Y3Al5O12 (110) on top of NbFeSb (110)
functional: r2SCAN+rVV10
shortest distance across: 1.88 Å

P63/mmc TaS2(0001) on I-42d CdSiAs2(110)
functional: r2SCAN+rVV10
shortest distance across: 2.35 Å
interface dipole: 1.22 eV

ZrTe (10-10) on top of ScF3 (110)
functional: r2SCAN+rVV10
shortest distance across: 2.25 Å
interface dipole: -0.78 eV

I-42m V3S(101) on P42/mnm TiO2(101)
functional: r2SCAN+rVV10
shortest distance across: 1.92 Å
interface dipole: -0.63 eV

P6/mmm LaGa2(0001) on I-42d CuGaS2(110)
functional: r2SCAN+rVV10
shortest distance across: 2.80 Å
interface dipole: -1.47 eV

CaAg (001) on top of AlP (110)
functional: r2SCAN+rVV10
shortest distance across: 2.68 Å
interface dipole: -1.51 eV

LaMg3 (100) on top of Y2MoO6 (100)
functional: r2SCAN+rVV10
shortest distance across: 1.95 Å
interface dipole: -0.837 eV

Ta2N (0001) on top of Rb2PtC2 (11-20)
functional: r2SCAN+rVV10
shortest distance across: 2.23 Å
interface dipole: 2.81 eV

ThRh3 (100) on top of cubic TaN (100)
functional: r2SCAN+rVV10
shortest distance across: 2.32 Å
contact potential: 1.69 eV

ZrNi3 (0001) on top of WSe2 (0001)
functional: r2SCAN+rVV10
shortest distance across: 2.44 Å
interface dipole: 0.342 eV

NiSb (0001) on top of YCuO2 (10-10)
functional: r2SCAN+rVV10
shortest distance across: 1.89 Å

HfGe2 (010) on top of rhombohedral MoS2 (0001)
functional: r2SCAN+rVV10
shortest distance across: 2.40 Å
interface dipole: -0.918 eV